Simulation summary

Ti5HfN6 in P-3m1 by vdW-DF3-opt1 => unit cell volume (Z = 1) 116.9 Å³, volume per atom 9.738 Å³
Cu2TiSe3 in C2/m by r2SCANh => unit cell volume (24 atoms) 468.2 Å³
Ba2TiNbO6 in P4/mmm, No. 123 by MACE-MPA-0 (machine-learned potential) => cell volume 137.9 Å³, number of atoms in the cell 10
Ni2TiVO6 in R3, No. 146 by PBE+U => unit cell volume (hexagonal axes, 30 atoms) 309.0 Å³
Ni7GaAs2 in I4/mmm, No. 139 by MACE-MPA-0 (machine-learned potential) => volume of the unit cell (Z = 2) 255.2 Å³, volume per atom 12.76 Å³
K3Na2Se4I in R3m, No. 160 by r2SCAN+rVV10 => unit-cell volume (hexagonal axes, Z = 3) 971.4 Å³
YScBN3 in Imm2, No. 44 by DFT (PBEsol) => unit-cell volume (12 atoms) 138.9 Å³, volume per atom 11.57 Å³
chromium(III) chloride (CrCl3) in P6_3/mcm, No. 193 by r2SCAN+U => cell volume (Z = 2) 204.4 Å³, volume per atom 25.55 Å³
NbTaCo3Ir in R3m, No. 160 by DFT (PBEsol) => unit cell volume (hexagonal axes, Z = 3) 235.6 Å³
strontium hafnate (SrHfO3) in R3m, No. 160 by PET-MAD-S 1.6+D3(BJ) (machine-learned potential) => cell volume (hexagonal axes) 207.7 Å³, number of formula units Z 3
Bi5As3Te6 in Pm, No. 6 by DFT (PBEsol) => cell volume V (Z = 1) 430.1 Å³
Tl2ZnGeTe4 in I-42m, No. 121 by r2SCAN+rVV10 => cell volume 486.9 Å³, number of atoms in the cell 16
YAuGe in P6_3mc, No. 186 by DFT (PBEsol) => unit-cell volume 121.7 Å³, number of atoms in the cell 6, volume per atom 20.28 Å³
La3Rh2In4 in P-6, No. 174 by DFT (r2SCAN) => conventional cell volume 224.3 Å³, number of formula units Z 1
Li3Ga2N3 in P3m1 by hybrid DFT (HSE06) => volume of the unit cell (8 atoms) 79.28 Å³, volume per atom 9.910 Å³
Ca8Mo7O28(BO3) in P1 by r2SCAN+U => conventional cell volume (Z = 1) 616.6 Å³